DFT (PBEsol) predicts that Hg₂Mg₃S₄Se [R3m, no. 160] has a unit cell volume (hexagonal axes) of 731.6 Å³ and a number of atoms in the cell of 30. DFT (r2SCAN) gives B₂O₆PuYb [R3̄, no. 148] a unit cell volume (hexagonal axes, Z = 3) of 368.7 Å³. rev-vdW-DF2 gives INbSb [P6̄m2, no. 187] a cell volume V (Z = 2) of 152.8 Å³. PET-OMAD-S (machine-learned potential) gives ordered Sn₀.₅Si₀.₅O₂ [I4₁/a, no. 88] a volume of the conventional unit cell of 234.3 Å³ and a number of atoms in the cell of 24. EAM (force field) predicts that Co4Cu [R-3m] has a unit-cell volume (hexagonal axes, 15 atoms) of 169.2 Å³. PET-MAD-S 1.6 (machine-learned potential) gives Al₃As₃InN [P3m1, no. 156] a cell volume V of 167.1 Å³, a number of formula units Z of 1 and a volume per atom of 20.89 Å³. DFT (PBE) predicts that La₂Be₂O₅ (BEL) [C2/c, no. 15] has a cell volume (Z = 4) of 553.0 Å³. DFT (r2SCAN) gives Ca3Al2Ge4 [C2/m] a unit cell volume (Z = 2) of 418.5 Å³. WC gives Ba₂O₄PbSr [P4/mmm, no. 123] a unit-cell volume (Z = 1) of 152.7 Å³. MACE-MPA-0+D3(BJ) (machine-learned potential) predicts that AgCd2AlTe4 [I-42m] has a unit cell volume of 521.6 Å³ and a number of formula units Z of 2. DFT (PBEsol) gives GaN₂Sc [Imma, no. 74] a volume of the unit cell of 332.6 Å³ and a number of formula units Z of 8. DFT (PBEsol) predicts that Ba2CuO3 [Immm] has a volume of the conventional unit cell of 198.6 Å³ and a number of atoms in the cell of 12. PET-OMAD-S+D3(BJ) (machine-learned potential) predicts that ClCu₄I₃ [P4̄3m, no. 215] has a unit cell volume of 187.1 Å³ and a number of formula units Z of 1. DFT (r2SCAN) gives ScTi3Fe8 [R3m] a unit-cell volume (hexagonal axes, Z = 3) of 490.7 Å³ and a volume per atom of 13.63 Å³. ADP (force field) gives Ta (tantalum metal) [Im3̄m, no. 229] a volume of the conventional unit cell of 36.07 Å³ and a number of atoms in the cell of 2. hybrid DFT (HSE06) predicts that BLiO₃Zn [Cm, no. 8] has a conventional cell volume of 124.9 Å³, a number of atoms in the cell of 12 and a volume per atom of 10.41 Å³. r2SCAN+rVV10 predicts that Mn₂S₆Ta [C2/m, no. 12] has a conventional cell volume (Z = 4) of 700.9 Å³. DFT (LDA) predicts that Si₅Sn [P3m1, no. 156] has a unit cell volume (Z = 1) of 129.2 Å³ and a volume per atom of 21.54 Å³. DFT (PBE) predicts that Pt2Be [Fm-3m] has a unit cell volume of 167.0 Å³ and a number of formula units Z of 4. r2SCAN+rVV10 predicts that Mg2Al2Se4S [P-3m1] has a conventional cell volume of 201.7 Å³, a number of atoms in the cell of 9 and a volume per atom of 22.41 Å³. DFT (PBE) gives O₅TiW [Pmn2₁, no. 31] a conventional cell volume of 189.5 Å³ and a number of formula units Z of 2. PET-OMat-S (machine-learned potential) predicts that Al₄NP₂Sb [Amm2, no. 38] has a volume of the conventional unit cell of 314.3 Å³, a number of formula units Z of 2 and a volume per atom of 19.65 Å³. DFT (r2SCAN) gives CoPdZr₂ [C2/m, no. 12] a conventional cell volume of 281.4 Å³ and a number of atoms in the cell of 16. SevenNet-0 (machine-learned potential) predicts that Nb15Co [Cmmm] has a unit cell volume (Z = 2) of 570.8 Å³ and a volume per atom of 17.84 Å³. MACE-MPA-0 (machine-learned potential) gives HfSi₂Ta [R3̄m, no. 166] a unit cell volume (hexagonal axes) of 212.4 Å³ and a number of formula units Z of 3. PET-MAD-S 1.6+D3(BJ) (machine-learned potential) gives Bi₂F₈Mg [C2/m, no. 12] a conventional cell volume of 308.7 Å³ and a number of atoms in the cell of 22. vdW-DF2 predicts that Sc₄Se₇Sn [P3̄m1, no. 164] has a unit-cell volume of 328.1 Å³ and a number of atoms in the cell of 12. r2SCAN+rVV10 gives Mo₄SSe₇ [Cm, no. 8] a unit cell volume of 489.4 Å³ and a number of formula units Z of 2. DFT (PBE) predicts that half-Heusler lanthanum platinum bismuthide has a unit cell volume (Z = 4) of 338.9 Å³. DFT (r2SCAN) predicts that H₈N₄Th₅ [R3̄m, no. 166] has a unit cell volume (hexagonal axes, Z = 3) of 680.9 Å³ and a volume per atom of 13.35 Å³. PET-OMat-S (machine-learned potential) gives Cr6CoNi [P-6m2] a conventional cell volume of 91.71 Å³ and a number of formula units Z of 1. r2SCAN+rVV10 predicts that C24H12I4N2 [P-1] has a conventional cell volume (Z = 1) of 551.5 Å³.